According to r2SCAN meta-GGA, the strontium rhodium ruthenium oxide Sr₂RhRuO₆ (space group R3̄) (300 K) has an a-axis lattice thermal conductivity of 2.0 W m-1 K-1, a b-axis lattice thermal conductivity of 2.0 W m-1 K-1 and a lattice thermal conductivity along the c axis of 2.1 W m-1 K-1.